At the r2SCAN level, Ga₄MgTlO₈ (space group F4̄3m) shows a computed band-gap energy of 0.0 eV.
According to r2SCAN, tolovkite (IrSbS) has a computed band-gap energy of 1.7 eV.
According to r2SCAN+U, NpCeNa₂Br₈ (space group P1̄) has a computed band-gap energy of 1.4 eV.
According to HSE06, Ba₂GeP₂ (space group P2₁/c) has a computed band-gap energy of 0.9 eV.
According to HSEsol, CaSb₂O₄ (space group C2/m) has a computed band-gap energy of 3.6 eV.
According to HSE06, IrMn₂O₆ (space group Pnnm) has a computed band-gap energy of 0.7 eV.
According to r2SCAN-L, Ag₂LaGeSi (space group I4mm) has a computed band-gap energy of 0.0 eV.
At the HSE06 level, CuCsPTeSe₂ (space group P2₁/c) shows a computed band-gap energy of 2.1 eV.
At the r2SCAN level, Ir₂MgSr₂ (space group Immm) shows a computed band-gap energy of 0.0 eV.
According to HSE06, AlW₆Ta (space group P4/mmm) has a computed band-gap energy of 0.0 eV.
According to r2SCAN, Ti6WIn (space group R-3m) has a computed band-gap energy of 0.0 eV.
At the HSEsol+SOC level, RhMo₂Nb₃ (space group P4/mmm) shows a computed band-gap energy of 0.0 eV.